DFT results

Within PBE+D3(BJ), a 2D sheet of BiSbTe3 (space group C2/m, no. 12) (N = 2 layers) is found to have a cleaving energy of 0.5 J m⁻².